Y₂CO (R3̄m, no. 166) (start: HSE06) was studied in G0W0 from HSE06, where its least direct gap by G0W0 from HSE06 equals 0.76 eV and its excess of the least direct gap over the band gap by G0W0 from HSE06 equals 0.23 eV.